Simulation summary

## Al₆B₈Be₂O₂₇Sr₄ (space group No. 155)
PBE0 results
volume of the conventional unit cell (hexagonal axes): 1992 Å³
number of atoms in the cell: 141

## Al₃As₂In₃P₃Sb (space group No. 6)
PET-OMat-S (machine-learned potential) results
volume of the conventional unit cell (12 atoms): 308.5 Å³

## C₉H₁₀Cl₂CuN₂ (space group No. 2)
r2SCAN+rVV10 results
volume of the conventional unit cell (48 atoms): 526.6 Å³

## YScN2 (space group R-3m)
PET-MAD-S 1.6 (machine-learned potential) results
volume of the conventional unit cell (hexagonal axes): 155.9 Å³
number of formula units Z: 3
volume per atom: 13.00 Å³

## C₆CrO₆ (space group No. 62)
PBE results
volume of the conventional unit cell: 1018 Å³
number of atoms in the cell: 52

## delta-AuSn (space group P63/mmc)
WC results
volume of the conventional unit cell (4 atoms): 90.43 Å³

## Hf3AlC2 MAX phase (space group P63/mmc)
r2SCAN+SOC results
volume of the conventional unit cell: 182.5 Å³
number of atoms in the cell: 12

## GeSiTi (space group No. 63)
r2SCAN results
volume of the conventional unit cell (12 atoms): 181.7 Å³

## Cd₃Se₄Zn (space group No. 38)
Stillinger-Weber (force field) results
volume of the conventional unit cell: 461.8 Å³
number of formula units Z: 2

## α-GaO₄P (space group No. 152)
MACE-MPA-0 (machine-learned potential) results
volume of the conventional unit cell (18 atoms): 247.9 Å³

## CaIrO3-type GeMgO₃
optB88-vdW results
volume of the conventional unit cell: 192.2 Å³
number of formula units Z: 4

## CaNi₂P₂ (space group No. 139)
MACE-MPA-0 (machine-learned potential) results
volume of the conventional unit cell: 143.1 Å³
number of formula units Z: 2

## AlGa₂Sr₂ (space group No. 71)
HSE06 results
volume of the conventional unit cell (Z = 2): 283.8 Å³
volume per atom: 28.38 Å³

## ClSbSe (space group No. 186)
r2SCAN+D3(BJ) results
volume of the conventional unit cell (6 atoms): 167.8 Å³

## IrTa₅W₄ (space group No. 123)
r2SCAN results
volume of the conventional unit cell (10 atoms): 166.9 Å³

## F₂KNa (space group No. 166)
HSE06 results
volume of the conventional unit cell (hexagonal axes, 12 atoms): 189.1 Å³

## cubic CaGeO₃ perovskite (space group No. 221)
LDA results
volume of the conventional unit cell (5 atoms): 50.73 Å³
volume per atom: 10.15 Å³

## Ti4ReCo (space group Cmmm)
r2SCAN results
volume of the conventional unit cell: 179.4 Å³
number of formula units Z: 2
volume per atom: 14.95 Å³

## HfOSc₂Ta (space group No. 123)
r2SCAN results
volume of the conventional unit cell: 86.02 Å³
number of atoms in the cell: 5
volume per atom: 17.20 Å³

## CuF₆GaK (space group No. 5)
PBEsol+U results
volume of the conventional unit cell: 268.4 Å³
number of formula units Z: 2

## HfVZn₆ (space group No. 123)
PBE results
volume of the conventional unit cell: 121.3 Å³
number of formula units Z: 1

## Mg₂Na₂PSb (space group No. 99)
TPSS results
volume of the conventional unit cell (6 atoms): 148.2 Å³
volume per atom: 24.71 Å³

## Sn2Ge2O7 (space group P-1)
r2SCAN results
volume of the conventional unit cell: 599.7 Å³
number of atoms in the cell: 44

## IIn (space group No. 63)
PET-OMat-S (machine-learned potential) results
volume of the conventional unit cell (8 atoms): 312.5 Å³

## Sc2AlGaP4 (space group P4/mmm)
PET-MAD-S 1.6 (machine-learned potential) results
volume of the conventional unit cell (8 atoms): 145.1 Å³

## Au₂SbSn (space group No. 6)
rMS-RPBEl results
volume of the conventional unit cell (Z = 1): 87.85 Å³
volume per atom: 21.96 Å³

## Au₂NbZr₅ (space group No. 115)
OFR2 results
volume of the conventional unit cell: 159.0 Å³
number of atoms in the cell: 8

## NbRu₂Zn (space group No. 225)
HSE06 results
volume of the conventional unit cell: 230.5 Å³
number of atoms in the cell: 16

## β-SeSn
r2SCAN+rVV10 results
volume of the conventional unit cell: 212.5 Å³
number of atoms in the cell: 8

## Bi₄Hg₂SiSn (space group No. 82)
LDA results
volume of the conventional unit cell: 548.4 Å³
number of formula units Z: 2

## BrClLi₂ (space group No. 156)
optB88-vdW results
volume of the conventional unit cell (4 atoms): 90.87 Å³

## Br₂S (space group No. 122)
rev-vdW-DF2 results
volume of the conventional unit cell: 711.8 Å³
number of formula units Z: 8